Computed values

We ran r2SCAN meta-GGA on Ti3VGa2 [Cmmm] and found that its number of 3d electrons per titanium atom in filled states is 2.9, its normalized first moment of the occupied Ti 3d projected density of states about E_F is -1.51 eV, its number of 3d electrons per vanadium atom in filled states is 3.9, its normalized first moment of the occupied V 3d projected density of states about E_F is -1.40 eV, its number of 4s electrons per gallium atom in filled states is 1.2 and its normalized first moment of the occupied Ga 4s projected density of states about E_F is -6.87 eV.
When Ce4CNH2 [#10] is calculated with r2SCAN meta-GGA, the number of 5d electrons per cerium atom in filled states is 2.0, the normalized first moment of the occupied Ce 5d projected density of states about E_F is -2.33 eV, the number of 4f electrons per cerium atom in filled states is 1.1, the normalized first moment of the occupied Ce 4f projected density of states about E_F is -0.62 eV, the number of 2p electrons per carbon atom in filled states is 2.9 and the normalized first moment of the occupied C 2p projected density of states about E_F is -2.03 eV.
We ran r2SCAN meta-GGA on GaSr2Zn [#225] and found that its number of 3d electrons per zinc atom in filled states is 10, its normalized first moment of the occupied Zn 3d projected density of states about E_F is -7.20 eV, its number of 4s electrons per gallium atom in filled states is 1.7, its normalized first moment of the occupied Ga 4s projected density of states about E_F is -5.60 eV, its number of 4p electrons per gallium atom in filled states is 3.3 and its normalized first moment of the occupied Ga 4p projected density of states about E_F is -0.87 eV.
We ran r²SCAN+U on CuMg30NiO32 [P4/mmm] and found that its number of 3d electrons per copper atom in filled states is 9.2, its band center ε_3d − E_VBM of occupied Cu states is -3.81 eV, its number of 3d electrons per nickel atom in filled states is 8.2, its band center ε_3d − E_VBM of occupied Ni states is -2.87 eV, its number of 2p electrons per oxygen atom in filled states is 5.5 and its band center ε_2p − E_VBM of occupied O states is -2.73 eV.
When Ba3In2O5Te [#123] is calculated with r2SCAN meta-GGA, the number of 2p electrons per oxygen atom in filled states is 5.1, the band center ε_2p − E_VBM of occupied O states is -2.77 eV, the number of 5s electrons per tellurium atom in filled states is 1.8, the band center ε_5s − E_VBM of occupied Te states is -9.48 eV, the number of 5p electrons per tellurium atom in filled states is 5.2 and the band center ε_5p − E_VBM of occupied Te states is -1.13 eV.
We ran r2SCAN meta-GGA on B12ClH12Tl3 [#166] and found that its number of 6s electrons per thallium atom in filled states is 2.0, its band center ε_6s − E_VBM of occupied Tl states is -2.74 eV, its number of 6p electrons per thallium atom in filled states is 0.4, its number of 2p electrons per boron atom in filled states is 2.4, its number of 1s electrons per hydrogen atom in filled states is 0.9 and its band center ε_1s − E_VBM of occupied H states is -3.12 eV.
When Ga4LaNiRu2 [#166] is calculated with r2SCAN meta-GGA, the number of 4d electrons per ruthenium atom in filled states is 7.5, the normalized first moment of the occupied Ru 4d projected density of states about E_F is -2.06 eV, the number of 4s electrons per gallium atom in filled states is 1.1, the normalized first moment of the occupied Ga 4s projected density of states about E_F is -6.91 eV, the number of 4p electrons per gallium atom in filled states is 2.1 and the normalized first moment of the occupied Ga 4p projected density of states about E_F is -3.45 eV.
When ThCu4Al8 [I4/mmm] is calculated with r2SCAN meta-GGA, the number of 6d electrons per thorium atom in filled states is 3.4, the normalized first moment of the occupied Th 6d projected density of states about E_F is -3.14 eV, the number of 5f electrons per thorium atom in filled states is 0.6, the normalized first moment of the occupied Th 5f projected density of states about E_F is -1.68 eV, the number of 3d electrons per copper atom in filled states is 9.7 and the normalized first moment of the occupied Cu 3d projected density of states about E_F is -4.27 eV.
We ran r²SCAN+rVV10 on C9H6N2S [#2] and found that its number of 2p electrons per carbon atom in filled states is 2.7, its band center ε_2p − E_VBM of occupied C states is -5.04 eV, its number of 1s electrons per hydrogen atom in filled states is 0.7, its band center ε_1s − E_VBM of occupied H states is -5.58 eV, its number of 2p electrons per nitrogen atom in filled states is 3.5 and its band center ε_2p − E_VBM of occupied N states is -3.57 eV.
We ran r²SCAN+rVV10 on F6Hg3SnTe2 [#164] and found that its number of 5d electrons per mercury atom in filled states is 9.9, its band center ε_5d − E_VBM of occupied Hg states is -5.37 eV, its number of 5s electrons per tin atom in filled states is 0.5, its band center ε_5s − E_VBM of occupied Sn states is -6.34 eV, its number of 5p electrons per tin atom in filled states is 0.7 and its band center ε_5p − E_VBM of occupied Sn states is -3.79 eV.
When C3H5N2O4PZn [#14] is calculated with r²SCAN+rVV10, the number of 2p electrons per oxygen atom in filled states is 5.1, the band center ε_2p − E_VBM of occupied O states is -3.39 eV, the number of 2p electrons per nitrogen atom in filled states is 3.7, the band center ε_2p − E_VBM of occupied N states is -5.17 eV, the number of 1s electrons per hydrogen atom in filled states is 0.6 and the band center ε_1s − E_VBM of occupied H states is -6.94 eV.
When C10H9ClN2O [#2] is calculated with r²SCAN+rVV10, the number of 2p electrons per nitrogen atom in filled states is 3.3, the band center ε_2p − E_VBM of occupied N states is -6.29 eV, the number of 3p electrons per chlorine atom in filled states is 5.1 and the band center ε_3p − E_VBM of occupied Cl states is -3.60 eV.
We ran r²SCAN+U on CoF4Sn [#5] and found that its number of 2p electrons per fluorine atom in filled states is 5.7 and its band center ε_2p − E_VBM of occupied F states is -4.31 eV.
When Au3Ca3Ga [#12] is calculated with r2SCAN meta-GGA, the number of 5d electrons per gold atom in filled states is 9.8, the normalized first moment of the occupied Au 5d projected density of states about E_F is -4.88 eV, the number of 4s electrons per gallium atom in filled states is 1.6, the normalized first moment of the occupied Ga 4s projected density of states about E_F is -6.19 eV, the number of 4p electrons per gallium atom in filled states is 2.8 and the normalized first moment of the occupied Ga 4p projected density of states about E_F is -2.71 eV.
When 3R-Se2W is calculated with r²SCAN+rVV10, the number of 5d electrons per tungsten atom in filled states is 5.0, the band center ε_5d − E_VBM of occupied W states is -3.23 eV, the number of 4p electrons per selenium atom in filled states is 4.2 and the band center ε_4p − E_VBM of occupied Se states is -3.79 eV.
When AgBiF6Pd [#102] is calculated with r2SCAN meta-GGA, the number of 4d electrons per silver atom in filled states is 9.9, the band center ε_4d − E_VBM of occupied Ag states is -0.92 eV, the number of 6s electrons per bismuth atom in filled states is 1.9, the band center ε_6s − E_VBM of occupied Bi states is -8.69 eV, the number of 6p electrons per bismuth atom in filled states is 0.9 and the band center ε_6p − E_VBM of occupied Bi states is -5.51 eV.
We ran r²SCAN+rVV10 on As2SbY3 [#71] and found that its number of 4d electrons per yttrium atom in filled states is 1.9, its number of 5s electrons per antimony atom in filled states is 1.5, its normalized first moment of the occupied Sb 5s projected density of states about E_F is -9.10 eV, its number of 5p electrons per antimony atom in filled states is 3.9, its normalized first moment of the occupied Sb 5p projected density of states about E_F is -2.15 eV and its number of 4s electrons per arsenic atom in filled states is 1.5.
When BaGe2Ru2 [#139] is calculated with r2SCAN meta-GGA, the number of 5p electrons per barium atom in filled states is 6.0, the normalized first moment of the occupied Ba 5p projected density of states about E_F is -13.29 eV, the number of 4d electrons per ruthenium atom in filled states is 7.6, the normalized first moment of the occupied Ru 4d projected density of states about E_F is -2.05 eV, the number of 4s electrons per germanium atom in filled states is 1.5 and the normalized first moment of the occupied Ge 4s projected density of states about E_F is -8.80 eV.
We ran r2SCAN meta-GGA on Er3BeCrS7 [P63] and found that its number of 5d electrons per erbium atom in filled states is 1.8, its number of 3d electrons per chromium atom in filled states is 4.8, its band center ε_3d − E_VBM of occupied Cr states is -2.45 eV, its number of 3p electrons per sulfur atom in filled states is 4.7 and its band center ε_3p − E_VBM of occupied S states is -2.46 eV.
We ran r2SCAN meta-GGA on Hf2TiZr8 [#12] and found that its number of 5d electrons per hafnium atom in filled states is 2.9, its normalized first moment of the occupied Hf 5d projected density of states about E_F is -1.40 eV, its number of 4d electrons per zirconium atom in filled states is 3.1, its normalized first moment of the occupied Zr 4d projected density of states about E_F is -1.42 eV, its number of 3d electrons per titanium atom in filled states is 2.9 and its normalized first moment of the occupied Ti 3d projected density of states about E_F is -1.15 eV.
When AcNaOSe [#129] is calculated with r2SCAN meta-GGA, the number of 4p electrons per selenium atom in filled states is 5.0 and the band center ε_4p − E_VBM of occupied Se states is -0.92 eV.
When Ag2BaSn2 [#139] is calculated with r2SCAN meta-GGA, the number of 5p electrons per tin atom in filled states is 3.3 and the normalized first moment of the occupied Sn 5p projected density of states about E_F is -2.24 eV.
We ran r2SCAN meta-GGA on Ta4V9 [#166] and found that its number of 5d electrons per tantalum atom in filled states is 4.1, its normalized first moment of the occupied Ta 5d projected density of states about E_F is -1.64 eV, its number of 3d electrons per vanadium atom in filled states is 4.0 and its normalized first moment of the occupied V 3d projected density of states about E_F is -1.31 eV.
We ran r²SCAN+U on Tl2InNpBr8 [P2/m] and found that its number of 6s electrons per thallium atom in filled states is 1.9, its band center ε_6s − E_VBM of occupied Tl states is -4.05 eV, its number of 6p electrons per thallium atom in filled states is 0.8, its number of 5s electrons per indium atom in filled states is 0.9, its band center ε_5s − E_VBM of occupied In states is -6.46 eV and its number of 5p electrons per indium atom in filled states is 1.4.